Cu₂CrO₄ (#141) by DFT-r2SCAN => conventional cell volume 297.6 Å³, number of formula units Z 4
Cs₂K₂ZnBi₂ (#166) by DFT-r2SCAN => conventional cell volume (hexagonal axes) 1043 Å³, number of formula units Z 3
ordered MgGe₀.₅Si₀.₅N₂ (#7) by optB88-vdW => conventional cell volume 185.3 Å³, number of atoms in the cell 16, volume per atom 11.58 Å³
Th₂Pt₅In₄ (#156) by DFT-r2SCAN => conventional cell volume 241.2 Å³, number of atoms in the cell 11
cubic europium titanate by rev-vdW-DF2 => conventional cell volume (5 atoms) 59.40 Å³
Sc₂InGaN₄ (#11) by DFT-PBEsol => conventional cell volume 177.5 Å³, number of formula units Z 2, volume per atom 11.10 Å³
Lu₆ZnAl₅ (#65) by DFT-r2SCAN => conventional cell volume 511.0 Å³, number of atoms in the cell 24
Ru3Ir (Pmm2) by PET-MAD-S 1.6 (machine-learned potential) => conventional cell volume 54.85 Å³, number of formula units Z 1, volume per atom 13.71 Å³
AcZrAsO₂ (#63) by DFT-r2SCAN => conventional cell volume (20 atoms) 366.6 Å³
Y₈O₈STe₃ (#123) by DFT-PBEsol => conventional cell volume 361.5 Å³, number of formula units Z 1
ε-dititanium nitride (#136) by DFT-r2SCAN => conventional cell volume (Z = 2) 73.62 Å³, volume per atom 12.27 Å³
Nb₃V₃AlSn (#146) by PET-OMAD-S (machine-learned potential) => conventional cell volume (hexagonal axes, 24 atoms) 381.8 Å³
FeIr4Al5 (P4/mmm) by DFT-r2SCAN => conventional cell volume 130.0 Å³, number of formula units Z 1, volume per atom 13.00 Å³
1T-hafnium diselenide by DFT (LDA) => conventional cell volume (3 atoms) 69.95 Å³, volume per atom 23.32 Å³
ZnSc₂Al₂O₇ (#160) by DFT-r2SCAN => conventional cell volume (hexagonal axes, 36 atoms) 381.6 Å³, volume per atom 10.60 Å³
ScGaGeSiO₇ (#1) by DFT-PBEsol => conventional cell volume (Z = 1) 124.3 Å³, volume per atom 11.30 Å³
Rb₂Li₁₄Sn₃O₁₄ (#71) by DFT-r2SCAN => conventional cell volume (66 atoms) 695.6 Å³
HCdOCl (#186) by DFT (LDA) => conventional cell volume (Z = 2) 113.4 Å³
Ca₂LaCu (#99) by DFT-r2SCAN => conventional cell volume 129.7 Å³, number of formula units Z 1
YZnSn₂ (#129) by SevenNet-0 (machine-learned potential) => conventional cell volume (Z = 2) 190.2 Å³
Al₃NiPt₄ (#139) by DFT-PBEsol => conventional cell volume 220.5 Å³, number of atoms in the cell 16
Th₄Os₃ (#220) by DFT-r2SCAN => conventional cell volume (28 atoms) 692.7 Å³
Li₂TlPO₄ (#121) by DFT-PBEsol => conventional cell volume 197.6 Å³, number of atoms in the cell 16
ScGeNO₂ (#74) by TM => conventional cell volume 202.8 Å³, number of formula units Z 4
HfTa₃C₂As₂ (#156) by DFT-r2SCAN => conventional cell volume 116.1 Å³, number of formula units Z 1, volume per atom 14.51 Å³
CaHg₂O₃ (#12) by DFT-r2SCAN => conventional cell volume 416.2 Å³, number of atoms in the cell 24
CdGeN₂ (cadmium germanium nitride) (#122) by r²SCAN+rVV10 => conventional cell volume (Z = 4) 207.0 Å³
epsilon-TiH2 (I4/mmm) by DFT-PBEsol => conventional cell volume (6 atoms) 41.75 Å³, volume per atom 6.958 Å³
KNaVMoO₆ (#129) by DFT-r2SCAN => conventional cell volume 227.8 Å³, number of atoms in the cell 20, volume per atom 11.39 Å³
Ge4SeS3 (Cm) by rev-vdW-DF2 => conventional cell volume 386.0 Å³, number of formula units Z 2
MgAg₂MoSe₄ (#82) by DFT-HSE06 (remark: not the ground state) => conventional cell volume (Z = 2) 425.1 Å³
KSr₅Ru₃Ta₂O₁₈ (#146) by DFT-r2SCAN => conventional cell volume (hexagonal axes) 1142 Å³, number of atoms in the cell 87